Calculated properties

Calculations on Cd2SSe [R-3m] with DFT-PBE yield a unit-cell volume (hexagonal axes) of 270.6 Å³ and a number of formula units Z of 3. With DFT-r2SCAN, we obtain for Ru$_2$Sb$_3$P [Pm] a unit-cell volume of 118.7 Å³ and a number of formula units Z of 1. With DFT-PBEsol, we obtain for Ti$_2$Nb$_5$ [R$\bar{3}$m] a unit-cell volume (hexagonal axes, Z = 3) of 360.3 Å³. Calculations on Pb2BiTaO6 [Pmna] with DFT-r2SCAN yield a unit-cell volume of 302.8 Å³ and a number of formula units Z of 2. Calculations on Pd$_5$Ag [P4/mmm] with DFT-r2SCAN yield a unit-cell volume (Z = 1) of 91.69 Å³. Calculations on C3H6PN [P1] with r2SCAN+D4 yield a unit-cell volume of 123.0 Å³ and a number of formula units Z of 1. With PET-OMat-S (machine-learned potential), we obtain for NaNbO3 [R3c] a unit-cell volume (hexagonal axes, Z = 6) of 377.7 Å³ and a volume per atom of 12.59 Å³. With DFT-r2SCAN, we obtain for eta-Mn$_3$N$_2$ [I4/mmm] a unit-cell volume of 105.8 Å³, a number of formula units Z of 2 and a volume per atom of 10.58 Å³. With MACE-MPA-0 (machine-learned potential), we obtain for RhCuAl [P3m1] a unit-cell volume (3 atoms) of 40.93 Å³. Calculations on ZrTiF$_6$ [Fm$\bar{3}$m] with DFT-r2SCAN yield a unit-cell volume (32 atoms) of 553.0 Å³. With vdW-DF-cx, we obtain for CaZn$_2$ [Imma] a unit-cell volume of 241.9 Å³, a number of formula units Z of 4 and a volume per atom of 20.16 Å³. With HSE06+D3, we obtain for POBr$_3$ [Pnma] a unit-cell volume of 571.2 Å³ and a number of formula units Z of 4.